With Boltzmann equation in r2SCAN+rVV10, we obtain for ordered Mg₀.₂Zn₀.₈Te in P3m1 a r2SCAN+rVV10 anisotropy ratio (max/min) of the lattice thermal conductivity at 300 K of 1.65, a lowest directional κ_L at 300 K (r2SCAN+vdW) of 7.53 W/m-K, a mode-averaged phonon linewidth normalized by frequency at 300 K in r2SCAN with van der Waals corrections of 1.0 % and an average lattice thermal conductivity at 300 K from the Boltzmann transport equation with r2SCAN of 10.79 W/m-K.